DFT results

Compound  Space group  Functional  Result
NbIrAl$_2$  P4/mmm  r2SCAN  magnitude of e²qQ/h at the Al site 4.19 MHz; highest ν$_{NQR}$(Al) 1.26 MHz
LaIn$_2$GaI$_6$  R3  r²SCAN+rVV10  magnitude of e²qQ/h at the Ga site 3.06 MHz; highest ν$_{NQR}$(Ga) 1.53 MHz
C$_{15}$H$_{19}$IN$_2$O$_2$S  P$\bar{1}$  r²SCAN+rVV10  magnitude of e²qQ/h at the I site 126 MHz; highest ν$_{NQR}$(I) 35.2 MHz
CaMg$_{30}$TiO$_{32}$  P4/mmm  r²SCAN+U  magnitude of e²qQ/h at the Ti site 37.3 MHz; highest ν$_{NQR}$(Ti) 7.99 MHz
C12H9Br2IN2Zn  P-1  r²SCAN+rVV10  magnitude of e²qQ/h at the I site 1808 MHz; highest ν$_{NQR}$(I) 541 MHz
ScZrAl$_2$  Pmmm  r2SCAN  magnitude of e²qQ/h at the Zr site 16.6 MHz; highest ν$_{NQR}$(Zr) 4.88 MHz; aluminum electric field gradient (V$_{zz}$) -2.46 ×10²¹ V/m²; quadrupole asymmetry parameter for aluminum 0.01; magnitude of e²qQ/h at the Al site 8.71 MHz; highest ν$_{NQR}$(Al) 2.61 MHz
ScMgPd  Cmcm  r2SCAN  magnitude of e²qQ/h at the Mg site 10.1 MHz; highest ν$_{NQR}$(Mg) 2.99 MHz; palladium electric field gradient (V$_{zz}$) 2.71 ×10²¹ V/m²; quadrupole asymmetry parameter for palladium 0.11; magnitude of e²qQ/h at the Pd site 43.2 MHz; highest ν$_{NQR}$(Pd) 12.9 MHz
ScMoMn$_4$  F$\bar{4}$3m  r2SCAN  magnitude of e²qQ/h at the Mo site 0.671 MHz; highest ν$_{NQR}$(Mo) 0.201 MHz; manganese electric field gradient (V$_{zz}$) 1.65 ×10²¹ V/m²; quadrupole asymmetry parameter for manganese 0.83; magnitude of e²qQ/h at the Mn site 13.2 MHz; highest ν$_{NQR}$(Mn) 3.58 MHz
Zr$_4$InGeN$_2$  P$\bar{6}$m2  r2SCAN  magnitude of e²qQ/h at the Ge site 85.7 MHz; highest ν$_{NQR}$(Ge) 14.3 MHz; nitrogen electric field gradient (V$_{zz}$) -0.14 ×10²¹ V/m²; quadrupole asymmetry parameter for nitrogen 0.00; magnitude of e²qQ/h at the N site 0.067 MHz; highest ν$_{NQR}$(N) 0.050 MHz
Li$_3$IBr$_2$  Imm2  r²SCAN+rVV10  magnitude of e²qQ/h at the Br site 10.4 MHz; highest ν$_{NQR}$(Br) 5.92 MHz
NbPd$_2$  I4/mmm  r2SCAN  magnitude of e²qQ/h at the Pd site 71.0 MHz; highest ν$_{NQR}$(Pd) 21.3 MHz
SrLaON  P4/mmm  r2SCAN  magnitude of e²qQ/h at the La site 73.1 MHz; highest ν$_{NQR}$(La) 15.7 MHz; oxygen electric field gradient (V$_{zz}$) 0.24 ×10²¹ V/m²; quadrupole asymmetry parameter for oxygen 0.00; magnitude of e²qQ/h at the O site 0.148 MHz; highest ν$_{NQR}$(O) 0.044 MHz
Sc2Pt2Bi  P4/mbm  r2SCAN  magnitude of e²qQ/h at the Bi site 80.3 MHz; highest ν$_{NQR}$(Bi) 13.4 MHz
Ba$_2$SrPt  Pnna  r2SCAN  magnitude of e²qQ/h at the Sr site 44.1 MHz; highest ν$_{NQR}$(Sr) 7.32 MHz
Y$_3$RuAl$_3$Ge$_2$  P$\bar{6}$2m  r2SCAN  magnitude of e²qQ/h at the Ge site 36.6 MHz; highest ν$_{NQR}$(Ge) 6.10 MHz
CoMnP4O12  C2/c  r²SCAN+U  magnitude of e²qQ/h at the Mn site 12.9 MHz; highest ν$_{NQR}$(Mn) 3.58 MHz
Cs$_3$NaCr$_2$Br$_9$  P$\bar{3}$m1  r²SCAN+U+rVV10  magnitude of e²qQ/h at the Cr site 19.5 MHz; highest ν$_{NQR}$(Cr) 9.76 MHz
TaNb$_4$C$_4$  I4/m  r2SCAN  magnitude of e²qQ/h at the Nb site 27.7 MHz; highest ν$_{NQR}$(Nb) 4.47 MHz; carbon electric field gradient (V$_{zz}$) 0.56 ×10²¹ V/m²; quadrupole asymmetry parameter for carbon 0.66
CsTaTeO$_6$  P312  r2SCAN  magnitude of e²qQ/h at the O site 5.80 MHz; highest ν$_{NQR}$(O) 1.73 MHz
ReCl6  R-3  r²SCAN+rVV10  magnitude of e²qQ/h at the Cl site 23.9 MHz; highest ν$_{NQR}$(Cl) 12.0 MHz
C$_8$H$_{24}$Cl$_2$S$_2$Sb$_2$Sn  P2$_1$/c  r²SCAN+rVV10  magnitude of e²qQ/h at the Cl site 18.3 MHz; highest ν$_{NQR}$(Cl) 9.23 MHz
SrScIn$_2$  P4/mmm  r2SCAN  magnitude of e²qQ/h at the Sc site 11.8 MHz; highest ν$_{NQR}$(Sc) 2.52 MHz; indium electric field gradient (V$_{zz}$) -0.20 ×10²¹ V/m²; quadrupole asymmetry parameter for indium 0.00; magnitude of e²qQ/h at the In site 3.68 MHz; highest ν$_{NQR}$(In) 0.614 MHz
Cu3Ti3NbO12  R-3  r2SCAN  magnitude of e²qQ/h at the Ti site 22.1 MHz; highest ν$_{NQR}$(Ti) 4.58 MHz; niobium electric field gradient (V$_{zz}$) 6.32 ×10²¹ V/m²; quadrupole asymmetry parameter for niobium 0.32; magnitude of e²qQ/h at the Nb site 48.9 MHz; highest ν$_{NQR}$(Nb) 8.08 MHz
GaSb$_4$F$_{13}$  I$\bar{4}$  r2SCAN  magnitude of e²qQ/h at the Sb site 481 MHz; highest ν$_{NQR}$(Sb) 144 MHz
SrNbP  P4/nmm  r²SCAN+rVV10  magnitude of e²qQ/h at the Nb site 24.3 MHz; highest ν$_{NQR}$(Nb) 4.06 MHz; phosphorus electric field gradient (V$_{zz}$) -1.14 ×10²¹ V/m²; quadrupole asymmetry parameter for phosphorus 0.00
Mn$_3$TiO$_8$  P6$_3$mc  r²SCAN+U  magnitude of e²qQ/h at the Ti site 10.5 MHz; highest ν$_{NQR}$(Ti) 2.25 MHz
C$_{11}$H$_{12}$ClNO$_4$S  P$\bar{1}$  r²SCAN+rVV10  magnitude of e²qQ/h at the S site 8.80 MHz; highest ν$_{NQR}$(S) 4.52 MHz; chlorine electric field gradient (V$_{zz}$) 35.0 ×10²¹ V/m²; quadrupole asymmetry parameter for chlorine 0.13; magnitude of e²qQ/h at the Cl site 69.1 MHz; highest ν$_{NQR}$(Cl) 34.7 MHz
NaLi$_2$NpBr$_8$  P$\bar{1}$  r²SCAN+U  magnitude of e²qQ/h at the Li site 0.098 MHz; highest ν$_{NQR}$(Li) 0.054 MHz
Cs$_4$VPo$_4$  P4$_2$/nmc  r²SCAN+rVV10  magnitude of e²qQ/h at the V site 6.66 MHz; highest ν$_{NQR}$(V) 1.43 MHz; polonium electric field gradient (V$_{zz}$) 22.5 ×10²¹ V/m²; quadrupole asymmetry parameter for polonium 0.65
La3IrBr3  I4132  r²SCAN+rVV10  magnitude of e²qQ/h at the Br site 29.2 MHz; highest ν$_{NQR}$(Br) 14.9 MHz
SrInAlS4  Cmcm  r²SCAN+rVV10  magnitude of e²qQ/h at the In site 138 MHz; highest ν$_{NQR}$(In) 22.1 MHz; aluminum electric field gradient (V$_{zz}$) 0.80 ×10²¹ V/m²; quadrupole asymmetry parameter for aluminum 0.28; magnitude of e²qQ/h at the Al site 2.83 MHz; highest ν$_{NQR}$(Al) 0.837 MHz
Mg$_2$Au$_8$Al  Immm  r2SCAN  magnitude of e²qQ/h at the Al site 10.7 MHz; highest ν$_{NQR}$(Al) 3.17 MHz